First-principles data

compound  space group  theory  result
CGeSi10  Cm  PBEsol  unit cell volume (Z = 2) 440.9 Å³
monoclinic Rh3Ru5  P2/m  r2SCAN  unit cell volume 109.1 Å³; number of atoms in the cell 8
tetragonal Pb2HfNbO6  P4/mmm  PBE  volume of the conventional unit cell (Z = 1) 141.1 Å³
BaMg2Sb2  I4/mmm  PET-OMAD-S (machine-learned potential)  unit cell volume 298.0 Å³; number of atoms in the cell 10